DFT results

## YAgZnGa2 [I-4m2]
r2SCAN results
volume: 18.8 Å³/atom

## GaNbZn₂ [P4/mmm, tetragonal]
r2SCAN results
mean Bader charge (Nb): 0.78 e
mean Bader charge (Zn): -0.21 e
mean Bader charge (Ga): -0.36 e

## BaGa₂S₂Se₂ [Cccm, orthorhombic], at 300 K
r2SCAN+rVV10 results
frequency below which heat is carried (50%): 40 cm-1
frequency below which heat is carried (90%): 150 cm-1

## C15b AuBe₅
r2SCAN results
nearest neighbours (Be–Be): 2.15 Å
nearest neighbours (Au–Be): 2.53 Å

## HfV6P4 [P-6m2]
MACE-MPA-0 (machine-learned potential) results
shear modulus (Hill average): 111.3 GPa
Young's modulus (Hill average): 286.3 GPa
elastic constant C11: 379.0 GPa
elastic constant C12: 177.8 GPa
elastic constant C13: 151.4 GPa
elastic constant C33: 309.0 GPa

## NiSn2 [Pnnm]
HSE06 results
remark: doubtful: it relaxed to a cell whose proportions differ from the given one's by over 8%
lowest optical phonon at the zone centre (negative if imaginary): 59.93 cm⁻¹

## Ba₂BiCu₂S₅ [C2/m, monoclinic]
r2SCAN+D3(BJ)-ATM results
volume: 23.3 Å³/atom

## Sc₆Si [P2₁, monoclinic]
r2SCAN results
theoretical band gap: 0.00 eV

## Br₂Cl₄Cs₂LaNa [I4/mmm, tetragonal]
PBEsol results
volume: 34.2 Å³/atom

## O₂Pr₂Se [P3̄m1, trigonal], electron transport
HSE06 results
Seebeck coefficient at 600 K (doping 1e+18 per cm³): -579 μV/K
Seebeck coefficient at 600 K (doping 1e+19 per cm³): -382 μV/K
Seebeck coefficient at 600 K (doping 1e+20 per cm³): -194 μV/K
Seebeck coefficient at 600 K (doping 1e+21 per cm³): -63 μV/K

## NiSnZr [F4̄3m, cubic], temperature: 300
Boltzmann equation in PET-MAD, on a structure that the potential relaxed and DFT didn't results
mean lattice thermal conductivity at 300 K by the Boltzmann equation in a learned potential: 14.44 W/(m K)
lattice thermal conductivity in its best direction at 300 K by the Boltzmann equation in a learned potential: 14.44 W/(m K)
lattice thermal conductivity in its worst direction at 300 K by the Boltzmann equation in a learned potential: 14.44 W/(m K)
ratio of the best direction's lattice thermal conductivity to the worst's at 300 K by the Boltzmann equation in a learned potential: 1.00
mean lattice thermal conductivity with one isotope of each element at 300 K by the Boltzmann equation in a learned potential: 15.40 W/(m K)
mean width of the phonons, as a share of their frequency, at 300 K by the Boltzmann equation in a learned potential: 0.68 %
experimental value: thermal conductivity = 10 W/(m K) (half-Heusler, lattice part, approximate)

## Pd₄W [R3̄m, rhombohedral]
r2SCAN results
lowest optical phonon at the zone centre (negative if imaginary): 51.13 cm⁻¹

## Ba9Sn3N2 [P-3m1]
r2SCAN results
volume: 36.6 Å³/atom

## Ba₄GeO₄Se₄Si [Pm, monoclinic]
PBEsol results
lowest optical phonon at the zone centre (negative if imaginary): 45.98 cm⁻¹
mean electronic relative permittivity: 4.990
long-wavelength refractive index (mean over directions): 2.234

## tetragonal AgLaOS(001)/tetragonal Si₃Ge(110) [diamond structure (100)]
r2SCAN+rVV10 results
shortest distance across: 2.16 Å
interface dipole: -1.53 eV

## Cr₂MgO₆ [Amm2, orthorhombic]
r2SCAN+U results
hole mass (along b): 3.6 m_e
hole mass (along a): 19 m_e

## Ag₆CaSc₅ [Immm, orthorhombic]
r2SCAN results
mean Bader basin volume (Ca): 13.6 Å³
mean Bader basin volume (Sc): 12.4 Å³
mean Bader basin volume (Ag): 28.6 Å³

## Sr2Ag3Sn2 [C2/m]
r2SCAN results
interband ε2 (0.5 eV): 32
interband ε2 (0.75 eV): 19
interband ε2 (1 eV): 22
interband ε2 (1.25 eV): 27
interband ε2 (1.5 eV): 25
interband ε2 (2 eV): 17

## As₂Ba₃O₁₆P₄ [C2/c, monoclinic], Asᵢ
HSE06 results
remark: further charges may be stable
transition level above valence band (0/-1): 3.27 eV
transition level below conduction band (0/-1): 2.89 eV
transition level above valence band (-1/-3): 3.90 eV
transition level below conduction band (-1/-3): 2.26 eV

## I₃O₉Sc [R3̄, rhombohedral], hole carriers
r2SCAN with spin–orbit coupling results
remark: The holes are so heavy that they may hop rather than move in bands, which the calculation assumes
highest power factor over relaxation time (300 K): 9.6 ×10¹⁰ W/(m K² s)
highest power factor over relaxation time (600 K): 14 ×10¹⁰ W/(m K² s)
highest power factor over relaxation time (900 K): 14 ×10¹⁰ W/(m K² s)

## C₁₃Co₄GeO₁₃ [P1̄, triclinic]
r2SCAN+rVV10 results
density: 2.40 g/cm³
energy above competing phases: 389 meV/atom
cohesive energy: 5.84 eV/atom

## Heusler Co₂MnSi [Fm3̄m, cubic], -1% biaxial strain in the (001) plane
HSE06 results
lowest optical phonon at the zone centre (negative if imaginary): 274.2 cm⁻¹

## SrHfO₃–KNbO₃ heterointerface on NdScO₃(001)
a dielectric-dependent hybrid with spin–orbit coupling results
hole barrier from the first layer into the second: -0.504 eV
theoretical first layer's gap: 6.321 eV
theoretical second layer's gap: 2.856 eV

## AcAgO₂ [R3̄m, rhombohedral]
r2SCAN results
density: 7.18 g/cm³
energy above competing phases: 47 meV/atom
cohesive energy: 5.34 eV/atom

## LaIrGa3 [I4mm]
SCAN+rVV10 results
remark: doubtful: it includes the strain energy of another functional's geometry
formation energy: -0.79 eV/atom

## Cu₃Pd₃S₈ [R3̄m, rhombohedral]
r2SCAN results
nearest neighbours (Cu–S): 2.26 Å
nearest neighbours (Pd–S): 2.40 Å

## MgHgZn2O4 [I-42m]
MACE-MPA-0 (machine-learned potential) results
formation energy: -1.54 eV/atom

## BaCaP₂Zn [Cmc2₁, orthorhombic]
HSE06 results
theoretical band gap: 0.63 eV

## Cu₂Ga₂Mn₄N [P4/mmm, tetragonal]
r2SCAN results
formation energy: -0.27 eV/atom

## NiTi2O2(PO4)2 [P21/c]
r2SCAN+U results
bulk modulus: 114 GPa

## AuCaPdY [F4̄3m, cubic]
r2SCAN results
volume: 22.1 Å³/atom

## TeSe2 [P21]
r2SCAN results
remark: signs depend on the cell's orientation
second-harmonic coefficient (d22): -372 pm/V
second-harmonic coefficient (d16): -117 pm/V
second-harmonic coefficient (d23): 97.3 pm/V
second-harmonic coefficient (d14): -60.1 pm/V